We ran DFT-PBE on Tm6Ni13Cu4 [Im-3m] and found that its volume of the unit cell (Z = 2) is 683.6 Å³ and its volume per atom is 14.86 Å³.

When Ba2CeCu4O8 [Cmmm] is calculated with DFT (r2SCAN), the unit cell volume (Z = 2) is 408.6 Å³.

When ZnMgNF [P6̄m2] is calculated with SevenNet-0 (machine-learned potential), the cell volume is 49.74 Å³ and the number of atoms in the cell is 4.

When CrLiGe₂O₆ [C2/c] is calculated with DFT (r2SCAN), the conventional cell volume (Z = 4) is 445.6 Å³.

We ran DFT (r2SCAN) on Sn₃Ti₇O₂₀ [Cmmm] and found that its conventional cell volume (Z = 2) is 654.6 Å³ and its volume per atom is 10.91 Å³.

When GeSc2S4 [I-4m2] is calculated with DFT-PBEsol, the cell volume (14 atoms) is 279.0 Å³ and the volume per atom is 19.93 Å³.

We ran DFT (r2SCAN) on BiRu2AlO6 [R3] and found that its conventional cell volume (hexagonal axes, 30 atoms) is 339.4 Å³.

When Ga₂ZnV [I4̄m2] is calculated with DFT (r2SCAN), the unit cell volume (Z = 2) is 114.1 Å³ and the volume per atom is 14.26 Å³.

We ran DFT (r2SCAN) on Nb₂Ba₅O₁₀ [Cmc2₁] and found that its volume of the unit cell (68 atoms) is 1166 Å³.

When Sr4Pd8Bi3Sb [Fmm2] is calculated with HSEsol, the unit cell volume (Z = 4) is 1517 Å³.

When CoZr₄P [P4/mcc] is calculated with DFT (r2SCAN), the cell volume is 222.7 Å³ and the number of formula units Z is 2.

We ran r2SCAN+rVV10 on InNaK₂I₆ [R3] and found that its cell volume (hexagonal axes) is 1211 Å³, its number of formula units Z is 3 and its volume per atom is 40.37 Å³.